{"formula": "Y3InO6 (yttrium indium oxide)", "sg": "R-3, no. 148", "xc": "r2SCAN", "Pugh's ductility index (B/G)": 2.48, "longitudinal sound velocity [km s⁻¹]": 6.55, "transverse wave speed cT [km s⁻¹]": 3.35, "Debye-averaged speed of sound [km s⁻¹]": 3.76, "Debye temperature [K]": 459, "minimum lattice thermal conductivity [W/(m·K)]": 1.2}
{"formula": "ScZn4As2 (scandium zinc arsenide)", "sg": "P42/mnm, no. 136", "xc": "r2SCAN", "mass density [g/cm^3]": 6.061, "mean nearest-neighbor separation [Å]": 2.686, "lattice constant a [Å]": 8.094, "lattice parameter c [Å]": 3.817, "mean bond length between the Zn site and its 9 nearest neighbours [Å]": 2.732}
{"formula": "Sc4IrBi2", "sg": "I4/mcm", "xc": "r2SCAN", "occupation n_6p per Bi atom": 4.0, "Bi 6p-band center vs. EF (occupied states) [eV]": -2.22}
{"formula": "Cr-Cu compound CrCu5", "sg": "Cmmm, no. 65", "xc": "PET-OMat-S (machine-learned potential)", "shear modulus (VRH average) [GPa]": 49.09, "E_VRH [GPa]": 130.5, "Poisson's ratio νH in the Hill approximation": 0.330, "longitudinal acoustic velocity (polycrystalline average) [km s⁻¹]": 4.818, "transverse wave speed cT in a polycrystalline solid [km s⁻¹]": 2.428, "Debye temperature ΘD from the average sound velocity [K]": 351.2}